When orthorhombic RbAuPuSe3 (Cmcm) is calculated with r2SCAN+rVV10, the energy of formation is -1.3 eV per atom.

We ran r2SCAN shifted to the HSE06 gap on rhombohedral SrMgPH (R-3m) and found that its computed onset above band gap is 0.76 eV, its onset of direct absorption at 10 per μm is 3.15 eV, its direct absorption at 589 nm is 0.00 per μm and its efficiency of an ideal solar cell 0.5 μm thick by direct absorption is 3.2 %.